Simulation summary

When tetragonal PmNpO<sub>4</sub> in P4/mbm is calculated with DFT (r2SCAN), the total magnetization excluding 4f moments is 2 μB per formula unit and the magnetization excluding 4f moments is 0.29 T.
We ran r²SCAN+U on holmium nickel oxide perovskite in Pnma (remark: 4f levels left out) and found that its total magnetization excluding 4f moments is 1 μB per formula unit, its magnetization excluding 4f moments is 0.22 T and its spin polarization P at E<sub>F</sub> (%, excl. 4f moments) is 100.